DFT results

Formula  Symmetry  System  Functional  Remark  Energy of H2O's fragments side by side in RPBE [eV]
Al3Hf5C  P6_3/mcm  (10-10) slab  RPBE  on (10−10), next to Al and Hf  -1.99